Compound	Space group	Theory	Remark	Result
NpYLi2Te4	P2/m, No. 10	r2SCAN+rVV10	-	distance to the next valence band of its spin 0.09 eV
KNdS2(0001)/hexagonal MoTe2(0001) heterostructure, lattice match 2	-	r2SCAN+rVV10 with HSE06 band edges	4f levels left out	valence offset (film less substrate) 0.675 eV; conduction offset (film less substrate) 2.54 eV
InCoFeNb	F-43m, No. 216	r2SCAN	-	interband ε2 (0.5 eV) 49; interband ε2 (0.75 eV) 22; interband ε2 (1 eV) 23; interband ε2 (1.25 eV) 22; interband ε2 (1.5 eV) 24; interband ε2 (2 eV) 22
SnInPd	Fmmm, No. 69	r2SCAN	-	interband ε2 (0.5 eV) 70; interband ε2 (0.75 eV) 50; interband ε2 (1 eV) 37; interband ε2 (1.25 eV) 31; interband ε2 (1.5 eV) 32; interband ε2 (2 eV) 24
NbO2F	Cc, No. 9	r2SCAN	-	largest Pockels coefficient 78.4 pm/V; largest n3r 853 pm/V; largest n3r over the permittivity along the field 18.4 pm/V
Zn6AgLa2	Fm-3m, No. 225	r2SCAN	-	electrons per atom (filled shells, La 5d) 3.1; band centre from the Fermi level (filled shells, La 5d) -1.57 eV; electrons per atom (filled shells, La 4f) 0.1; band centre from the Fermi level (filled shells, La 4f) -1.36 eV; electrons per atom (filled shells, Ag 4d) 9.8; band centre from the Fermi level (filled shells, Ag 4d) -5.00 eV
PbCs2F8	C2/m, No. 12	r2SCAN	-	energy above hull 60 meV/atom; cohesive energy 3.14 eV/atom; density 3.31 g/cm³; formation energy with spin-orbit coupling -2.095 eV/atom
SnNaBrCl2	P2_1/m, No. 11	r2SCAN+rVV10	-	electron mass (along b) 0.30 m_e; electron mass (at 6° from a) 0.96 m_e; electron mass (at 6° from the normal to the ab plane) 2.3 m_e